formula	space group	case	theory	remark	result
C16H20N2OS	P-1, #2	-	r²SCAN+rVV10	-	formation energy relative to the convex hull 131 meV atom⁻¹; energy of cohesion 4.77 eV/atom; ρ 1.30 g/cm³
hexagonal CsF3Ni	P63/mmc, #194	-	r²SCAN+U	-	ΔEf -2.62 eV/atom
CuPd2Sn4	C2/m, #12	-	r2SCAN	-	atomic volume 20.8 Å3/atom
Rb3AgO3	P-1	-	r²SCAN shifted to the HSE06 gap	-	refractive index at 589 nm in a direction 41° from the a axis 1.73; index of refraction at 589 nm for light polarized almost perpendicular to the ac-plane 2.15; n(589 nm) at 41° from c 2.35
tetragonal TaTe4(100) deposited on tetragonal InGaSb2(100) [zincblende (110)]	-	-	r²SCAN+rVV10 with HSE06 band edges	this method failed a lab check: a barrier's change between two metals on one substrate	Schottky barrier to the conduction band 0.329 eV; Schottky barrier to the valence band -0.216 eV
CoNbPt2	Pmmn, #59	-	r2SCAN	-	magnitude of CQ(Co) 8.77 MHz; highest ν_NQR(Co) 1.81 MHz
Br6CdInRb	P312, #149	-	LDA	-	calculated VBM–CBM gap 2.45 eV
cubic Si(111)/trigonal BiPO4(0001) heterointerface	-	-	r²SCAN+rVV10 with HSE06 band edges	-	VBO (Si − BiPO4) 2.36 eV
tetragonal TaO2(110) deposited on rhombohedral Bi2Se3(0001)	-	-	r²SCAN+rVV10 with HSE06 band edges	this method failed a lab check: a barrier's change between two metals on one substrate	Schottky barrier to the valence band 0.78 eV
MgSi0.625Ge0.375N2	Pna21	random alloy	HSE06	-	calculated band gap including spin-orbit coupling 5.03 eV; calculated minimum direct band gap 5.31 eV; calculated Eg bowing factor 0.32 eV
AlAsInP	R3m, #160	-	PBEsol	without LO-TO splitting	ω_max(Γ) 414 cm^-1
KLaO6ReTc	P21/m, #11	-	HSE06	-	calculated minimum direct band gap 2.13 eV; ρ 7.48 g/cm³; energy relative to the most stable decomposition products 47 meV atom⁻¹